MgNi2H3 (No. 139) was studied in DFT-r2SCAN, where its theoretical density equals 5.18 g cm⁻³, its energy relative to the most stable decomposition products equals 11 meV per atom, its crystal binding energy relative to isolated atoms equals 3.19 eV atom⁻¹ and its electronic DOS g(E_F) equals 0.18 per eV per atom.
Within DFT-PBE, AlAs ([111] axis strained uniaxially by -2%) is found to have a conduction-band effective mass of 0.32 m₀. When unstrained AlAs (F-43m) is measured, the electron mass is 0.71 m_e (low temperature).
KCuZrTe3 (No. 63) was studied in r2SCAN+rVV10, where its theoretical density equals 5.53 g cm⁻³, its energy relative to the most stable decomposition products equals -31 meV per atom, its crystal binding energy relative to isolated atoms equals 4.04 eV atom⁻¹ and its electronic DOS g(E_F) equals 0.05 per eV per atom.
Li5Mn3O8 (No. 1) was studied in r2SCAN+U, where its theoretical density equals 4.05 g cm⁻³ and its energy relative to the most stable decomposition products equals 27 meV per atom.
Within PBE+D3(BJ), a 2D sheet of PtSSe (bilayer, 180° twist, Se on top of S) is found to have a binding energy per unit area between the two layers of 0.273 J/m2.
hollandite TiO2 (No. 87) was studied in DFT-HSE06, where its theoretical smallest direct band-gap energy E_g,dir equals 4.25 eV. In the lab, TiO2 (anatase, I41/amd) shows a smallest direct gap of 3.5 eV.
TlLuF6 (No. 148) was studied in DFT-r2SCAN (remark: without LO-TO splitting), where its maximum zone-center phonon frequency (no LO-TO splitting) equals 567 1/cm.
Within DFT-r2SCAN, Ba5Pb3 (I4/mcm) (no spin) is found to have an average volume per atom of 45.4 Å³ per atom.
Within DFT-HSE06, IrSnAs (No. 14) is found to have a theoretical band-gap energy of 0.16 eV.
Within DFT-PBE, ScPd2Ag (No. 225) is found to have a magnetization M of 0.00 μB per atom.
Within r2SCAN+U, BaFe2O4 (No. 5) is found to have a theoretical density of 4.55 g cm⁻³ and an energy relative to the most stable decomposition products of -15 meV per atom. As measured, BaFe2O4 (hexagonal, P63/mmc) has a density of 4.78 g/cm³ (298 K, X-ray).
TaRuGe (P-62m) was studied in DFT-PBE, where its theoretical density equals 12.61 g cm⁻³, its crystal binding energy relative to isolated atoms equals 6.55 eV atom⁻¹ and its electronic DOS g(E_F) equals 0.74 per eV per atom.
In2PSb (R-3m) was studied in PW91, where its resistivity–mean free path product in the basal plane equals 10.75 10⁻¹⁶ Ω m² and its ρλ along the c-axis equals 12.49 10⁻¹⁶ Ω m².
PtCu2Al (P-3m1) was studied in DFT-PBEsol, where its formation energy per atom equals -0.15 eV atom⁻¹.
LiCuIn2O4 (P-3m1) was studied in DFT-HSE06, where its theoretical smallest direct band-gap energy E_g,dir equals 2.84 eV.
TiVI6 (No. 43) was studied in r2SCAN+rVV10, where its maximum atomic magnetic moment μ_max equals 2.49 μB, its saturation magnetization equals 0.13 T and its energy of the lowest non-ferromagnetic order relative to the ferromagnetic state equals 6.2 meV per magnetic atom.